RPBE predicts that Ba3Ge5(111) surface (space group Cmcm, orthorhombic) has a non-dissociative N2 adsorption energy with the RPBE functional of -0.20 eV.
RPBE predicts that La6N5F(10-1) surface (space group C2/m, monoclinic) has a non-dissociative N2 adsorption energy with the RPBE functional of -0.25 eV.